First-principles data

## monoclinic silicon disulfide in P21/c
r²SCAN and r²SCAN+rVV10 results
static dielectric constant: 5.7